[r2SCAN+rVV10 with HSE06 band edges] Al2TeSe2 (I41md), tellurium interstitial (Te_i), in the growth that favours it most: defect formation energy at mid-gap = 1.14 eV
[r2SCAN+U] CaMnB2O6 (R-3): stiffness coefficient c15 = -19.7 GPa
[r2SCAN+rVV10] Tl5AcTe4 (C2/m): computed minimum direct band gap with spin-orbit coupling = 0.69 eV
[r2SCAN+SOC] BiY3O7 (Cmcm), CB electrons: (S²σ/τ)_max at T = 300 K = 3.2 ×10¹⁰ W/(m K² s), (S²σ/τ)_max at T = 600 K = 8.3 ×10¹⁰ W/(m K² s), (S²σ/τ)_max at T = 900 K = 13 ×10¹⁰ W/(m K² s)